Simulation summary

We ran HSE06 with spin–orbit coupling on NbNiTe5 (space group Cmcm, orthorhombic) and found that its intrinsic Seebeck coefficient along the c axis at room temperature is -8 μV/K, its intrinsic Seebeck coefficient along the c axis at 600 K is -16 μV/K and its intrinsic Seebeck coefficient along the c axis at 900 K is -26 μV/K.
When HgCdTeS (space group R3m) is calculated with HSE06 with spin–orbit coupling, the intrinsic Seebeck coefficient along the a axis at 900 K is 10 μV/K, the intrinsic Seebeck coefficient along the c axis at 600 K is -172 μV/K and the intrinsic Seebeck coefficient along the c axis at 900 K is -179 μV/K.
When skutterudite cobalt triantimonide is calculated with r2SCAN with spin–orbit coupling (remark: The undoped crystal's own electrons and holes change the coefficient by 10 μV/K or more up to 10¹⁸ per cm³ at 600 K and up to 10¹⁹ at 900 K, and the second set's often at heavier doping and lower temperature too. Those values hang on the gap, and on giving electrons and holes the same relaxation time. HSE06 gives these bands a gap of 0.65 eV), the intrinsic Seebeck coefficient at room temperature is 415 μV/K, the intrinsic Seebeck coefficient at 600 K is 216 μV/K and the intrinsic Seebeck coefficient at 900 K is 122 μV/K.
We ran r2SCAN with spin–orbit coupling on Ag2GaAlTe4 (space group I-4, tetragonal) and found that its intrinsic Seebeck coefficient at 600 K is -490 μV/K and its intrinsic Seebeck coefficient at 900 K is -269 μV/K.